First-principles data

Compound	Space group	Theory	Result
MoCu3	#59	HSE06	volume of the conventional unit cell (Z = 2) 101.9 Å³
URe2	Cmcm	LDA	unit cell volume 414.2 Å³; number of atoms in the cell 24; volume per atom 17.26 Å³
MgCu2TiS4	#82	LDA	volume of the unit cell (16 atoms) 301.4 Å³; volume per atom 18.84 Å³
Co6H	#12	r2SCAN	volume of the conventional unit cell 134.7 Å³; number of atoms in the cell 14
LiOsCl6	#2	PET-OMat-S (machine-learned potential)	unit-cell volume 194.6 Å³; number of formula units Z 1
NaB15	Imma	HSE06	conventional cell volume 500.5 Å³; number of formula units Z 4
AlGa3P2Bi2	C2	PBEsol+D3(BJ)	volume of the conventional unit cell 394.1 Å³; number of formula units Z 2
W2CoAl5	#123	AM05	unit-cell volume 113.5 Å³; number of atoms in the cell 8